First-principles data

## I-42d ZnSnAs2(110)/I-42d CdSnAs2(110) heterojunction
r²SCAN+rVV10 results
remark: not checked against measurements
VBM of ZnSnAs2 relative to CdSnAs2: 0.11 eV
CBM of ZnSnAs2 relative to CdSnAs2: 0.39 eV

## Fm-3m PbS(111)/P63/mmc MoTe2(0001) heterojunction, fit 2
r²SCAN+rVV10 with HSE06 band edges results
VBM of PbS relative to MoTe2: 0.929 eV
CBM of PbS relative to MoTe2: 0.164 eV

## I4/mmm SrO2(001)/Cmc21 Si2N2O(110) heterojunction
r²SCAN+rVV10 with HSE06 band edges results
VBM of SrO2 relative to Si2N2O: -0.630 eV
CBM of SrO2 relative to Si2N2O: -2.58 eV

## F-43m CdTe(110)/F-43m AgI(110) heterojunction
r²SCAN+rVV10 with HSE06 band edges results
remark: not checked against measurements
VBM of CdTe relative to AgI: 0.33 eV
CBM of CdTe relative to AgI: -0.66 eV

## F-43m GaN(110)/Pnma YScO3(100) heterojunction
r²SCAN+rVV10 with HSE06 band edges results
VBM of GaN relative to YScO3: 1.52 eV
CBM of GaN relative to YScO3: -1.78 eV

## P3121 AlPO4(0001)/R-3 CaPtF6(01-12) heterojunction
r²SCAN+rVV10 with HSE06 band edges results
VBM of AlPO4 relative to CaPtF6: -0.142 eV
CBM of AlPO4 relative to CaPtF6: 3.05 eV

## Pnma GeSe(100)/Pnna GeAsSe(001) heterojunction
r²SCAN+rVV10 with HSE06 band edges results
VBM of GeSe relative to GeAsSe: 1.10 eV
CBM of GeSe relative to GeAsSe: 0.156 eV

## Imma Zn2SnO4(001) [spinel (100)] on P42/mnm MgF2(110)
r²SCAN+rVV10 with HSE06 band edges results
VBM of Zn2SnO4 relative to MgF2: 3.95 eV
CBM of Zn2SnO4 relative to MgF2: -2.87 eV